Computed values

According to r2SCAN with spin–orbit coupling, Fr2GaI6In (Fm-3m) has a SOC-corrected r2SCAN band gap of 0.22 eV.